Computed values

CrOCl [Pmmn]; r2SCAN+rVV10; spin moment of chromium: 2.44 Bohr magnetons